Calculated properties

C18H14ClNO3 (space group P2_1, monoclinic) | r2SCAN+rVV10 | per-atom electron population of the occupied N(2p) states 3.2 | VBM-referenced center of mass of the occupied N 2p partial DOS -5.53 eV | per-atom electron population of the occupied Cl(3p) states 5.0 | VBM-referenced center of mass of the occupied Cl 3p partial DOS -3.23 eV
SrMgAgSn2 (space group I-4m2, tetragonal), +3% uniaxial strain parallel to [001] | HSE06 | calculated bandgap energy 0.00 eV
TlSmSiSe4 (space group P21/m) | r2SCAN+rVV10 | electron effective mass me* along the b direction 0.52 m_e | me* at 2° from a 0.60 m_e | electron effective mass at 2° from the normal to the ab plane 1.4 m_e
Co2Si3 (space group P-4c2, tetragonal) | r²SCAN | average QTAIM charge of Co -0.59 e | average QTAIM charge of Si 0.39 e
Rb2Ge4O7 (space group P-3m1, trigonal) | r²SCAN | bulk modulus K 55 GPa
Ti2AgZn (space group I4/mmm, tetragonal) | HSE06 | cell volume per atom 16.2 Å³ per atom
Ag4Zn5Sn (space group Immm, orthorhombic) | r²SCAN | imaginary part of the interband dielectric function at 0.5 eV 66 | imaginary part of the interband dielectric function at 0.75 eV 56 | imaginary part of the interband dielectric function at 1 eV 46 | imaginary part of the interband dielectric function at 1.25 eV 29 | imaginary part of the interband dielectric function at 1.5 eV 19 | imaginary part of the interband dielectric function at 2 eV 11
Ca2CuZn (space group P4/mmm, tetragonal) | r²SCAN | formation enthalpy -0.09 eV atom⁻¹